crystal  space group  system  functional  remark  result  experimental value
rhombohedral Rb₆CaCl₈  R3̄  -  r2SCAN+rVV10  -  energy above the hull (EAH) 26 meV per atom; cohesive energy per atom 3.56 eV atom⁻¹; ρ 2.86 g/cm³  -
Ra2MnCmO6  Fm-3m  -  r2SCAN+U  -  NN Mn–O separation 1.96 Å; Cm–O nearest-neighbor distance 2.23 Å; NN Ra–O separation 2.97 Å  -
monoclinic Ti₃Nb₂Mn  P2₁/m  -  DFT (r2SCAN)  -  product of resistivity and electron mean free path along the least favourable axis 14.8 ×10⁻¹⁶ Ω m²; current spin polarization 10 %  -
orthorhombic HfPd₄Pt₃  Immm  -  DFT (r2SCAN)  -  reflectivity for light of wavelength 450 nm 58 %; reflectivity for light of wavelength 550 nm 67 %; reflectivity for light of wavelength 633 nm 64 %; reflectivity for light of wavelength 650 nm 64 %  -
cubic RuRhZnSn  F4̄3m  -  DFT (r2SCAN)  -  mean atomic volume 14.9 Å^3/atom  -
amorphous TiO₂-ZrO₂ (29 mol% ZrO₂, balance TiO₂)  -  -  r2SCAN+rVV10  a learned potential made the glass  mass density 4.431 g/cm³; Young's modulus 130 GPa; avg. CN of cations 5.98; mean bond length 2.007 Å; energy of formation -3.40 eV atom⁻¹  -
monoclinic HfZr₅C₅  C2/m  -  DFT (r2SCAN)  -  NN Zr–C separation 2.25 Å; NN Hf–C separation 2.35 Å  -
monoclinic Y₂Rh₂In₃  C2/m  -  DFT (r2SCAN)  -  bulk modulus K 98 GPa  -
orthorhombic NaBa₂Cu₃O₆  Fmmm  -  DFT (r2SCAN)  -  Néel temperature 17 K; magnetic transition temperature (MFA) 72 K; paramagnetic Curie temperature θp 41 K; bandwidth of the spin-wave dispersion 66 meV; spin-wave velocity along the fastest direction 3.5 km/s  -
monoclinic Mn₂TaSe₆  C2/m  -  r2SCAN+rVV10  -  bulk modulus K 36 GPa  -
cubic Lu₆Mn₂₃  Fm3̄m  -  DFT (r2SCAN)  -  magnetization M 1.19 μ_B/atom  saturation moment per atom 0.317 μB
rhombohedral Sc₃ZrCo₈  R3m  -  r2SCAN with spin–orbit coupling  -  spin magnetization 0.58 T  -
hexagonal CaNiO₃  P6₃mc  -  DFT (r2SCAN)  -  energy above the hull (EAH) 55 meV per atom; cohesive energy per atom 4.92 eV atom⁻¹; ρ 4.34 g/cm³  -
triclinic Y₃CuO₆  P1̄  F_O, site 2i at 0.48 0.74 0.98, in equilibrium with the phases into which the crystal would decompose  r2SCAN with HSE06 band edges  further charges may be stable  formation energy (EF = Eg/2) 0.01 eV  -
monoclinic C₆N₁₂O₁₆  P2₁/c  at 2 GPa  HSE06+D3  -  calculated lowest direct bandgap 4.072 eV  -
cubic TiMoFe₄  F4̄3m  -  DFT (r2SCAN)  -  CIELAB lightness L* 82; a* (CIELAB colour) -1; CIELAB b* 4; CIE 1976 a,b chroma 4  -
orthorhombic Pt₃In₂Sn  Cmcm  -  DFT (r2SCAN)  -  plasma energy 6.23 eV; rms Fermi velocity ⟨v_F²⟩^(1/2) 9.52 ×10⁵ m/s; ρλ 12.7 ×10⁻¹⁶ Ω m²; minimum unscreened plasma frequency 5.23 eV; ħω_p (max) 6.77 eV; ρλ product along the best axis 10.9 ×10⁻¹⁶ Ω m²  -
monoclinic Fe₂Ni₆Cu  C2/m  -  DFT (r2SCAN)  -  second-order elastic constant C44 132 GPa; second-order elastic constant C55 79.1 GPa; second-order elastic constant C66 134 GPa; second-order elastic constant C15 40.9 GPa; second-order elastic constant C25 -5.6 GPa; second-order elastic constant C35 -40.7 GPa  -
Heusler HfPd2Sn  Fm-3m  +0.8% biaxial strain in the (001) plane  DFT (r2SCAN)  -  calculated bandgap 0.00 eV  -
lutetium oxide (100) [Ia3̄] on a calcium oxide (100) [Fm3̄m] substrate  -  -  r2SCAN+rVV10 with HSE06 band edges  -  valence-band edge of the film above that of the substrate -0.26 eV; conduction-band edge of the film above that of the substrate 0.14 eV  -
ScHf2CuAu2Zn3  Amm2  -  DFT (r2SCAN)  -  principal EFG component Vzz at the Cu site 2.30 ×10²¹ V/m²; EFG asymmetry parameter η at the Cu site 0.40; magnitude of the Cu quadrupole coupling constant 12.3 MHz; highest nuclear quadrupole resonance frequency of copper 6.28 MHz  -
MoPt2-type VPt₂  -  -2.25% biaxial strain in the (010) plane, other dimensions held  WC  -  electronic DOS in a window of about ±0.2 eV centered on the Fermi energy 0.639 states/eV per atom; mean Fermi velocity ⟨vF⟩ 4.992 10⁵ m/s  -
rhombohedral CrMoF₆  R3̄  -  r2SCAN+U  -  cV(298 K) 0.616 J g⁻¹ K⁻¹  -
monoclinic InGaAlSb₃  P2  Ge_Ga, 1 in 4  hybrid DFT (HSE06)  -  calculated maximum bandgap in the neighbourhood of the Fermi energy 0.285 eV; calculated energy of the lowest unoccupied state relative to the highest occupied state 0.000 eV  -